When substitutional palladium on the copper site (Pd<sub>Cu</sub>) in cubic ScAuCuGa (F-43m) (1 in 8) is calculated with HSE06 hybrid DFT, the ΔE<sub>sub</sub> is -1.0 eV.
We ran r2SCAN+SOC on substitutional hafnium on the titanium site (Hf<sub>Ti</sub>) (site 4 of 4) in tetragonal Ti<sub>8</sub>CN<sub>4</sub> (P-4m2) (1 in 16) and found that its ΔE<sub>sub</sub> is 0.2 eV.
When P substituting for S (next to 2 Cr and 1 Sb) in CrSbS3 (Pnma) (1 in 24) is calculated with r2SCAN+rVV10 (remark: doubtful: it includes the strain energy of another functional's geometry), the ΔE<sub>sub</sub> is 2.0 eV.
We ran HSE06 hybrid DFT on substitutional copper on the nickel site (Cu<sub>Ni</sub>) in tetragonal Ru<sub>2</sub>PtNiAl<sub>4</sub> (P4/mmm) (1 in 4) (remark: doubtful: it includes the strain energy of another functional's geometry) and found that its ΔE<sub>sub</sub> is 0.8 eV.
We ran HSE06 hybrid DFT on substitutional silver on the palladium site (Ag<sub>Pd</sub>) (next to 4 Al and 8 Pd) in tetragonal TaPd<sub>6</sub>Al (P4/mmm) (1 in 24) (remark: doubtful: it includes the strain energy of another functional's geometry) and found that its ΔE<sub>sub</sub> is 1.2 eV.
When substitutional lead on the antimony site (Pb<sub>Sb</sub>) in monoclinic ZrSbSe (C2/m) (1 in 10) is calculated with DFT (PBEsol), the ΔE<sub>sub</sub> is 0.9 eV.
When substitutional germanium on the carbon site (Ge<sub>C</sub>) in Ti<sub>3</sub>C<sub>2</sub>Si MAX phase (1 in 16) is calculated with PET-MAD-S 1.6 (machine-learned potential), the ΔE<sub>sub</sub> is 3.7 eV.
When Ta substituting for Sr in tetragonal SrTiO3 (I4/mcm) (1 in 8) is calculated with r2SCAN meta-GGA, the ΔE<sub>sub</sub> is 6.1 eV.